Simulation summary

Task: estimate the r²SCAN+D3(BJ)-ATM result for the silver copper sulfide (1 0 0) surface (Pnma) (film thickness 15.9 Å).
Answer: E_surf 0.86 J/m2

Task: estimate the r²SCAN+U result for CsFeSbF6 (P1).
Answer: Fe local moment 3.36 μ_B

Q: What does r2SCAN give for Rb3Na3ZnF8 (R-3m)?
A: The E_form is -2.82 eV/atom.

Task: estimate the r2SCAN result for a F_Te-V_Cd pair in cadmium telluride.
Answer: association energy for F_Te (q = +1) + V_Cd (q = 0) ⇌ (F_Te–V_Cd) (q = +1) (isolated defects minus complex) 0.68 eV and association energy for F_Te (q = +1) + V_Cd (q = -2) ⇌ (F_Te–V_Cd) (q = -1) (isolated defects minus complex) 1.09 eV

Q: What does r2SCAN give for LaPdPtAl (P-6m2)?
A: The real dielectric function ε1(633 nm) is -3.6 and the imaginary permittivity ε″ at 633 nm is 9.3.

Task: estimate the r2SCAN result for NdPdZn (P-62m).
Answer: free-carrier plasma energy without interband screening 3.70 eV, minimum Drude plasma frequency over polarization directions 3.21 eV, −ε′/ε″ (633 nm) 0.27, solar absorptance αs (opaque) 38 %, T_vis of a 10 nm film 30 % and average interband ε₂ between 800 and 2500 nm 42

Task: estimate the r²SCAN+SOC result for NiPd6Zn (P4/mmm).
Answer: spin magnetization μ₀M 0.22 T

Task: estimate the r2SCAN result for Ca3CuAl3Ge2 (P-62m).
Answer: small-sphere absorption in water over the 400–700 nm range 14 μm²/μm³ and small-sphere absorption in water over the 700–1350 nm range 3.7 μm²/μm³

Q: What does r²SCAN+rVV10 give for Rb3NbSe4 (I-43m)?
A: The conduction-band density-of-states effective mass is 1.7 m_0, the CB effective density of states at 300 K is 5.3e+19 cm⁻³, the ΔE to next CB is 0.00 eV, the hole effective mass is 1.5 m_0, the m*_DOS,h is 3.0 m_0 and the effective valence band density of states (300 K) is 1.3e+20 cm⁻³.

Q: What does r2SCAN give for BeGeP2 (I-42d) (remark: signs depend on the cell's orientation)?
A: The piezoelectric modulus e14 is -0.14 C m⁻² and the piezoelectric modulus e36 is -0.13 C m⁻².

Q: What does r2SCAN give for PdPt2Zn4 (I4/mmm)?
A: The unscreened plasma frequency is 4.83 eV, the RMS Fermi velocity is 7.61 ×10⁵ m/s, the ρ0λ product is 18.8 ×10⁻¹⁶ Ω m², the plasma frequency along the direction where it is lowest is 3.75 eV, the ħω_p (max) is 5.29 eV and the ρλ along the most favorable axis is 15.6 ×10⁻¹⁶ Ω m².

Task: estimate the r2SCAN result for TmPtP (P-6m2).
Answer: shear modulus G 50.1 GPa, Young's modulus E 135 GPa, Poisson's ratio 0.34, ρ_calc 11.9 g/cm3, K 134 GPa and universal elastic anisotropy index 0.50

Task: estimate the PBEsol result for KNa2VO8 (I-42m).
Answer: E_form -1.31 eV/atom

Task: estimate the PET-OMat-S (machine-learned potential) result for TiNi2Zn (P4/mmm).
Answer: volume 12.8 Å³ per atom

Q: What does r²SCAN+rVV10 and r²SCAN give for Cu2Al2Te3S (C2) (remark: signs depend on the cell's orientation)?
A: The piezoelectric charge constant (d14) is -0.8 pC/N, the piezoelectric charge constant (d16) is 0.5 pC/N, the piezoelectric charge constant (d21) is -0.5 pC/N, the piezoelectric charge constant (d22) is 1.1 pC/N, the piezoelectric charge constant (d23) is 0.3 pC/N and the piezoelectric charge constant (d25) is -1.3 pC/N.

Task: estimate the HSEsol result for Cs16Ag8In7BrCl48 (I4/mmm).
Answer: E_form -1.48 eV/atom